Computed values

Formula; Symmetry; Functional; Unit-cell volume (Z = 2) [Å³]; Volume per atom [Å³]
tetragonal La5As4Bi; I4/mmm; DFT (PBEsol); 597.3; 29.86